hybrid DFT (HSE06) gives ZnPt₂In (Pmm2) (biaxial ε∥ = +0.5%, (010) plane) a softest optical mode frequency at q = 0 (negative if unstable) of 41.32 1/cm.

r2SCAN+U gives CaMn₂O(PO₄)₂ (Pnma) a ΔE_hull of 4 meV/atom and a ρ_calc of 3.55 g/cm3.

r2SCAN+SOC predicts that ScHf₂Rh₃ (P4/mmm) has a ΔEf of -0.96 eV atom⁻¹.

In the lab, undoped ZnTiO3 (R-3) shows a band gap of 3.1 eV. hybrid DFT (HSE06) predicts that substitutional bismuth on the titanium site in LiNbO3-type zinc metatitanate (substituted fraction x = 1/8) has a calculated widest DOS gap near the Fermi level EF of 1.663 eV, a calculated energy gap between occupied and unoccupied states of 0.843 eV, a net spin magnetization integrated over the cell of 1 Bohr magnetons and a largest single-site spin moment (m_max) of 0.197 Bohr magnetons.

PET-OMat-S (machine-learned potential) predicts that a (110)-oriented surface of RuNi₃Al₄ (P4/mmm) (thickness t = 8.3 Å) has an E_surf of 1.69 J m-2.

r2SCAN+rVV10 predicts that Rb2SiTeSeS (C2/m) has a ΔEf of -1.08 eV atom⁻¹.

PBEsol+DMFT predicts that Y₄PdAu₂Zn (R-3m) (+2% strain along the [11-20] axis, no transverse cell relaxation) has a largest screened d-shell local moment in the paramagnetic phase of 0.015 Bohr magnetons, a largest unscreened (instantaneous) d-shell local moment of 0.726 Bohr magnetons and a QP mass enhancement of 1.001.

DFT (r2SCAN) predicts that TiVMn₂ (P4/mmm) has a V/N of 13.3 A^3/atom.

r2SCAN with HSE06 band edges gives substitutional chlorine on the oxygen site in pre-perovskite lead titanium oxide (Wyckoff position 8h (0.26, 0.55, 0)) a (+1/0) charge transition level above the VBM of 2.80 eV and a donor ionization energy (+1/0) of 0.72 eV.

r2SCAN+rVV10 predicts that C₂₈H₃₄ (P-1) has a bulk modulus B of 12 GPa.

hybrid DFT (HSE06) predicts that substitutional chlorine on the oxygen site in amorphous O₆₆.₆₇Hf₁₆.₆₇Si₁₆.₆₇ (site-averaged) (remark: this method missed its lab check; a learned potential made the glass) has an ε_vert(0→+1) − E_VBM of 3.01 eV and an E_CBM − ε_vert(0→+1) of 2.92 eV.

DFT (r2SCAN) predicts that BaPd8As4 (I4/m) has a density of states at the Fermi energy of 0.41 per eV per atom.

r2SCAN+rVV10 with HSE06 band edges predicts that a missing tin atom in chalcopyrite-type zinc tin antimonide (Δμ at the growth limit of lowest defect ΔHf) (remark: further charges may be stable) has a formation energy with the Fermi level at midgap of 1.35 eV.

r2SCAN+rVV10 shifted to the HSE06 gap gives HgCdRe₂O₈ (C2/m) a direct-transition absorption onset at α = 1 × 10⁴ cm⁻¹ of 3.70 eV, a calculated onset–gap separation (E_onset − E_gap) of 0.12 eV, a direct-transition absorption onset at α = 10 × 10⁴ cm⁻¹ of 4.78 eV, a direct absorption coefficient at 589 nm of 0.00 per μm and a theoretical maximum power conversion efficiency of a 0.5 μm thick solar cell from direct absorption of 0.5 %.

hybrid DFT (HSE06) gives a missing beryllium atom in HgBeS₂ (Pna2₁) a (+2/0) charge transition level above the VBM of 0.77 eV, a (+2/0) charge transition level below the CBM of 1.80 eV, a (0/-2) charge transition level above the VBM of 1.11 eV and a (0/-2) charge transition level below the CBM of 1.46 eV.

DFT (r2SCAN) gives NiPdSi2 (P21/m) an intraband plasma frequency Ωp of 5.2 eV, a Fermi velocity vF (rms) of 0.68 ×10⁶ m/s, a DOS at EF summed over both spin channels of 0.30 per eV per atom, a total e–ph coupling constant of 0.33, a transport EPC parameter of 0.38 and a median phonon energy weighted by α_tr²F(ω)/ω of 17 meV.